1. monoclinic Mg$_{3}$(AsO$_{4}$)$_{2}$ [P2$_{1}$/c, monoclinic], hole carriers: HSE06 + spin-orbit coupling (remark: The holes are so heavy that they may hop rather than move in bands, which the calculation assumes) maximum S²σ/τ at 300 K 17 ×10¹⁰ W/(m K² s), maximum S²σ/τ at 600 K 15 ×10¹⁰ W/(m K² s), maximum S²σ/τ at 900 K 12 ×10¹⁰ W/(m K² s)
2. monoclinic RuPS [P2$_{1}$/c, monoclinic], hole carriers: HSE06 + spin-orbit coupling maximum S²σ/τ at 300 K 15 ×10¹⁰ W/(m K² s), maximum S²σ/τ at 600 K 40 ×10¹⁰ W/(m K² s), maximum S²σ/τ at 900 K 62 ×10¹⁰ W/(m K² s)
3. Sn2O3 [C2/m], electrons: HSE06 + spin-orbit coupling maximum S²σ/τ at 300 K 10 ×10¹⁰ W/(m K² s), maximum S²σ/τ at 600 K 27 ×10¹⁰ W/(m K² s), maximum S²σ/τ at 900 K 47 ×10¹⁰ W/(m K² s)
4. Ba2BiSbO6 [C2/m], holes: r²SCAN + spin-orbit coupling maximum S²σ/τ at 300 K 21 ×10¹⁰ W/(m K² s), maximum S²σ/τ at 600 K 46 ×10¹⁰ W/(m K² s), maximum S²σ/τ at 900 K 64 ×10¹⁰ W/(m K² s)
5. trigonal InGeTe$_{3}$ [P-31m, trigonal], hole carriers: r²SCAN + spin-orbit coupling (remark: The undoped crystal's own electrons and holes change the coefficient by 10 μV/K or more up to 10¹⁸ per cm³ at 600 K and up to 10¹⁹ at 900 K, and the second set's often at heavier doping and lower temperature too. Those values, of which some even have their sign reversed, hang on the gap, and on giving electrons and holes the same relaxation time. r2SCAN usually makes a gap too narrow. HSE06 gives these bands a gap of 0.78 eV) maximum S²σ/τ at 300 K 15 ×10¹⁰ W/(m K² s), maximum S²σ/τ at 600 K 35 ×10¹⁰ W/(m K² s), maximum S²σ/τ at 900 K 49 ×10¹⁰ W/(m K² s)
6. cubic Mg(NO$_{3}$)$_{2}$ [Pa-3, cubic], electron transport: HSE06 + spin-orbit coupling (remark: The electrons are so heavy that they may hop rather than move in bands, which the calculation assumes) maximum S²σ/τ at 300 K 5.4 ×10¹⁰ W/(m K² s), maximum S²σ/τ at 600 K 4.1 ×10¹⁰ W/(m K² s), maximum S²σ/τ at 900 K 3.5 ×10¹⁰ W/(m K² s)
7. β-V$_{2}$O$_{5}$ [P2$_{1}$/m, monoclinic], electron transport: r²SCAN + spin-orbit coupling maximum S²σ/τ at 300 K 9.5 ×10¹⁰ W/(m K² s), maximum S²σ/τ at 600 K 23 ×10¹⁰ W/(m K² s), maximum S²σ/τ at 900 K 34 ×10¹⁰ W/(m K² s)
8. monoclinic Sc$_{2}$Se$_{3}$ [C2/m, monoclinic], hole carriers: r²SCAN + spin-orbit coupling (remark: The undoped crystal's own electrons and holes change the coefficient by 10 μV/K or more up to 10¹⁸ per cm³ at 900 K, and the second set's often at heavier doping and lower temperature too. Those values hang on the gap, and on giving electrons and holes the same relaxation time. r2SCAN usually makes a gap too narrow. HSE06 gives these bands a gap of 1.24 eV) maximum S²σ/τ at 300 K 5.0 ×10¹⁰ W/(m K² s), maximum S²σ/τ at 600 K 13 ×10¹⁰ W/(m K² s), maximum S²σ/τ at 900 K 24 ×10¹⁰ W/(m K² s)